DFT results

Compound & Space group & Case & Theory & Remark & Result \\
\hline
Mg2RuO4 & P4122 & bands: r2scan & constrained RPA (on r²SCAN's bands without spin) & - & cRPA Hubbard U for the frontier d bands 3.2 eV; JH (cRPA, frontier d bands) 0.30 eV; frontier d-band interaction-to-bandwidth ratio U/W (cRPA) 2.08; interionic electron-transfer cost normalised to the hopping-induced spread of the orbitals 1.42 \\
Eu(SCN)2 & C2/c & - & r²SCAN shifted to the HSE06 gap & - & refractive index at 589 nm at 36° to the c axis 1.81; refractive index for 589 nm light polarised at an angle of 35° to the a-axis 2.13; refractive index for 589 nm light polarised parallel to the b-axis 2.30 \\
LiScNiPb & F-43m & - & HSE06 & - & calculated minimum vertical gap between the valence and conduction bands 1.06 eV; calculated band gap including spin-orbit coupling 0.50 eV; calculated direct band gap with SOC 1.02 eV \\
Co6CuAg & Pmm2 & at 7.5 GPa & HSE06 & doubtful: the cells may be in different spin or electronic states, so their differences needn't come from the stated change & magnetic moment 1.5 μ_B/atom \\